{"formula": "Mo2NbSi2", "sg": "P4/mbm", "xc": "SevenNet-l3i5 (machine-learned potential)", "volume of the unit cell [Å³]": 151.7, "number of atoms in the cell": 10}
{"formula": "InAu2Gd2", "sg": "P4/mbm", "xc": "HSE12s", "unit cell volume [Å³]": 244.1, "number of atoms in the cell": 10, "volume per atom [Å³]": 24.41}
{"formula": "Cs3P11", "sg": "R32", "xc": "r2SCAN", "unit cell volume (hexagonal axes) [Å³]": 1441, "number of formula units Z": 3, "volume per atom [Å³]": 34.31}
{"formula": "Cs3MgP3H4O4", "sg": "P2_1", "xc": "r2SCAN", "unit cell volume (Z = 2) [Å³]": 642.3}
{"formula": "MgCu2-type lanthanum dialuminide", "xc": "PBEsol", "unit cell volume (24 atoms) [Å³]": 524.0, "volume per atom [Å³]": 21.83}
{"formula": "Co2Ca3H12", "sg": "P-3m1", "xc": "r2SCAN", "volume of the unit cell (17 atoms) [Å³]": 154.4}
{"formula": "SrNi2Ga2", "sg": "Fddd", "xc": "MACE-MPA-0 (machine-learned potential)", "unit cell volume (40 atoms) [Å³]": 773.2, "volume per atom [Å³]": 19.33}
{"formula": "La2Pd3Al", "sg": "P63/mmc", "xc": "r2SCAN", "unit cell volume (Z = 2) [Å³]": 242.4}
{"formula": "TiHf3N4", "sg": "Pm-3m", "xc": "revPBE", "volume of the unit cell [Å³]": 91.08, "number of formula units Z": 1}
{"formula": "PbThLi2Se4", "sg": "P2/m", "xc": "r2SCAN", "volume of the conventional unit cell [Å³]": 204.6, "number of atoms in the cell": 8}
{"formula": "Pt5Ca", "sg": "P6/mmm", "xc": "r2SCAN", "unit cell volume (6 atoms) [Å³]": 108.8}
{"formula": "SbAsO4", "sg": "P2_1/m", "xc": "HSE06+D3", "unit-cell volume [Å³]": 174.5, "number of atoms in the cell": 12}
{"formula": "Mg3La", "sg": "Fm-3m", "xc": "PET-OMAD-S (machine-learned potential)", "unit cell volume (16 atoms) [Å³]": 416.2, "volume per atom [Å³]": 26.01}
{"formula": "Ga4AlP5", "sg": "R3m", "xc": "r2SCAN", "cell volume V (hexagonal axes) [Å³]": 609.5, "number of formula units Z": 3}
{"formula": "Th3CsAs4", "sg": "R-3m", "xc": "PBE", "unit cell volume (hexagonal axes, 24 atoms) [Å³]": 756.7}
{"formula": "BiBa4Te2I", "sg": "I4/mmm", "xc": "PBEsol", "unit cell volume (Z = 2) [Å³]": 684.3}
{"formula": "SF4", "sg": "P-421m", "xc": "HSE06+D3", "unit cell volume [Å³]": 169.7, "number of formula units Z": 2}
{"formula": "Sr2PH", "sg": "P2_1/c", "xc": "r2SCAN+rVV10", "unit cell volume (Z = 4) [Å³]": 392.5}
{"formula": "Ca2PaScBi4", "sg": "P2/m", "xc": "r2SCAN+rVV10", "unit cell volume (8 atoms) [Å³]": 251.0}
{"formula": "GaNiPdSc", "sg": "P6_3mc", "xc": "r2SCAN", "unit cell volume [Å³]": 125.2, "number of formula units Z": 2, "volume per atom [Å³]": 15.66}
{"formula": "Sn2Zn2Sr3", "sg": "Immm", "xc": "r2SCAN", "conventional cell volume [Å³]": 434.0, "number of atoms in the cell": 14}
{"formula": "Hf2NbSn", "sg": "P4/mmm", "xc": "r2SCAN", "conventional cell volume [Å³]": 82.95, "number of atoms in the cell": 4}
{"formula": "Al3Ca3N5", "sg": "P-1", "xc": "r2SCAN", "unit-cell volume (Z = 2) [Å³]": 290.4, "volume per atom [Å³]": 13.20}
{"formula": "Fe8Mn3SiS16", "sg": "P-4m2", "xc": "r2SCAN", "cell volume [Å³]": 507.9, "number of atoms in the cell": 28}
{"formula": "full-Heusler Co2MnSb", "xc": "HSE06", "unit-cell volume (Z = 4) [Å³]": 214.8}
{"formula": "beta-PbLi", "sg": "Pm-3m", "xc": "PBE", "unit-cell volume [Å³]": 45.19, "number of formula units Z": 1, "volume per atom [Å³]": 22.60}
{"formula": "delafossite CoPdO2", "xc": "PET-OMAD-S (machine-learned potential)", "volume of the unit cell (hexagonal axes, Z = 3) [Å³]": 120.8}
{"formula": "Mg3SSeTe", "sg": "P3m1", "xc": "PET-OMat-S (machine-learned potential)", "unit cell volume (6 atoms) [Å³]": 167.5}
{"formula": "PtAlPb", "sg": "Imma", "xc": "PET-OMat-S (machine-learned potential)", "conventional cell volume [Å³]": 240.7, "number of formula units Z": 4}
{"formula": "Mg2Pd5Ag2Au3", "sg": "C2/m", "xc": "PBEsol", "cell volume V [Å³]": 376.7, "number of formula units Z": 2}
{"formula": "NbTaIn2O8", "sg": "C2", "xc": "r2SCAN", "unit-cell volume (48 atoms) [Å³]": 584.2, "volume per atom [Å³]": 12.17}
{"formula": "Zr3HfSi8", "sg": "C222", "xc": "PBE", "conventional cell volume [Å³]": 397.0, "number of formula units Z": 2}